Q: What does r2SCAN meta-GGA give for Rb2Na2Li2Te5 (Imm2)?
A: The total magnetic moment is 0.00 μB/formula unit.

Q: What does r2SCAN meta-GGA give for triclinic Ca4ZrTi3Ge4O20 (P-1)?
A: The total magnetic moment is 0.00 μB/formula unit.

Task: estimate the r2SCAN meta-GGA result for trigonal Rb2Bi2SnS6 (P-3).
Answer: total magnetic moment 0.00 μB/formula unit

Q: What does DFT-LDA give for Fe3Ni3SbAs2 (P-62m) (remark: not the ground state)?
A: The total magnetic moment is 7.55 μB/formula unit.

Q: What does r2SCAN meta-GGA give for Cu5NiF8 (R-3m) (remark: another spin order may be lower)?
A: The total magnetic moment is 3.01 μB/formula unit.

Task: estimate the r2SCAN meta-GGA result for orthorhombic Cs2Al2As2O7 (Imm2).
Answer: total magnetic moment 0.00 μB/formula unit

Task: estimate the r2SCAN+rVV10 result for Sm(HSeO3)(SeO3)·2H2O (P212121) (remark: 4f moments left out).
Answer: total magnetic moment 0.00 μB/formula unit

Q: What does r2SCAN+U+rVV10 give for ScV2O6 (Cm) (remark: the magnetic order is undecided)?
A: The total magnetic moment is 1.00 μB/formula unit.

Q: What does r2SCAN meta-GGA give for orthorhombic CaNi3P6 (Pmma)?
A: The total magnetic moment is 0.00 μB/formula unit.

Q: What does PBEsol+SOC give for tetragonal RhCo4 (I4/mmm) (remark: another spin order may be lower)?
A: The total magnetic moment is 7.01 μB/formula unit.

Q: What does r2SCAN+D4 give for WO2I2 (Imm2)?
A: The total magnetic moment is 0.00 μB/formula unit.

Q: What does r2SCAN+rVV10 give for tetragonal Ag6GeO4(SeO4) (I4_1/amd)?
A: The total magnetic moment is 0.00 μB/formula unit.

Q: What does r2SCAN+rVV10 give for cubic Ag9MgAl7Se16 (P-43n)?
A: The total magnetic moment is 0.00 μB/formula unit.

Q: What does r2SCAN+rVV10 give for triclinic ReCl4 (P-1)?
A: The total magnetic moment is 0.00 μB/formula unit.

Q: What does r2SCAN meta-GGA give for rhombohedral RaZn(CO3)2 (R-3)?
A: The total magnetic moment is 0.00 μB/formula unit.

Q: What does DFT (PBE) give for monoclinic Fe3Co2Ni3 (Pm) (remark: another spin order may be lower)?
A: The total magnetic moment is 12.40 μB/formula unit.